Simulation summary

Task: estimate the r2SCAN meta-GGA result for hexagonal Zr2FeGa3 [P63/mmc, No. 194].
Answer: field gradient Vzz (Ga) -7.57 ×10²¹ V/m², field gradient's asymmetry (Ga) 0.48, quadrupole coupling size (Ga) 31.3 MHz and highest NQR line (Ga) 16.2 MHz